Computed values

1. CaAg₂O₂Br₂ in C2/m, #12: r²SCAN+rVV10 volume of the unit cell (14 atoms) 268.7 Å³
2. Pb₃Se₂Te in Immm, #71: PET-OMat-S (machine-learned potential) conventional cell volume (Z = 2) 382.1 Å³
3. BiCuO₃ in Pnma, #62: MACE-MPA-0 (machine-learned potential) unit-cell volume 262.6 Å³, number of formula units Z 4, volume per atom 13.13 Å³
4. GaAuCu in Ama2, #40: r2SCAN volume of the conventional unit cell 177.5 Å³, number of formula units Z 4
5. cubic tungsten trioxide: SOGGA unit-cell volume 55.03 Å³, number of formula units Z 1
6. InCd₂CuSe₄ in I4̄2m, #121: r²SCAN+rVV10 unit cell volume 420.0 Å³, number of formula units Z 2
7. NbTaN₂ in P6̄, #174: PBE cell volume 131.3 Å³, number of formula units Z 3
8. AuLa in Pnma, #62: HSE06 volume of the conventional unit cell 221.0 Å³, number of formula units Z 4
9. La2ZnGe6 in Cmce: r2SCAN unit cell volume (Z = 8) 1575 Å³
10. AlIn₅Sb₄As₂ in Cm, #8: r²SCAN+D3(BJ)-ATM unit-cell volume 753.8 Å³, number of atoms in the cell 24
11. ZrMo2O8 in C2/c: PET-OMat-S (machine-learned potential) cell volume (44 atoms) 595.8 Å³
12. Al2PAs in P-4m2: PET-MAD-S 1.6 (machine-learned potential) volume of the unit cell 86.77 Å³, number of formula units Z 1, volume per atom 21.69 Å³
13. Cd₅K₃₄SiO₂₄ in P31m, #157: r2SCAN volume of the unit cell (64 atoms) 1269 Å³
14. Cd2MgSeTe2 in P3m1: PET-OMat-S (machine-learned potential) unit cell volume 200.4 Å³, number of formula units Z 1
15. Hf2Ni2SiGe3 in Amm2: PET-OMat-S (machine-learned potential) volume of the conventional unit cell (16 atoms) 250.7 Å³
16. lithium gallate (LiGaO₂) in I4̄2d, #122: r2SCAN unit cell volume 171.4 Å³, number of atoms in the cell 16, volume per atom 10.71 Å³
17. ZnCu₂SiTe₄ in Pna2₁, #33: HSE06 volume of the unit cell 863.4 Å³, number of formula units Z 4, volume per atom 26.98 Å³
18. Rb₂SrSe₂O₆ in R3̄m, #166: r2SCAN volume of the unit cell (hexagonal axes) 622.4 Å³, number of formula units Z 3
19. Ir₂MoCd in P4/mmm, #123: PBEsol unit cell volume 61.51 Å³, number of formula units Z 1, volume per atom 15.38 Å³
20. Zr₂YN₃ in P3̄m1, #164: r2SCAN cell volume V (Z = 1) 76.62 Å³, volume per atom 12.77 Å³
21. PdIr₂Zr in P4/mmm, #123: OFR2 conventional cell volume (4 atoms) 61.66 Å³
22. BiLi₂K in Pmmn, #59: r2SCAN unit cell volume 232.9 Å³, number of formula units Z 2, volume per atom 29.11 Å³
23. InCu₃Mg₄ in P4/mmm, #123: r2SCAN unit cell volume (Z = 1) 135.0 Å³
24. InHf₃C in Cmcm, #63: r2SCAN volume of the conventional unit cell 365.2 Å³, number of formula units Z 4